First-principles data

LuNi in Pnma by PET-OMATPES (a learned potential that was trained on r²SCAN), at its own relaxed structure and not DFT's => cell volume 146.4 Å³, number of atoms in the cell 8
CsVO2(NO3)2 in P212121 by r2SCAN => conventional cell volume (Z = 4) 786.2 Å³, volume per atom 16.38 Å³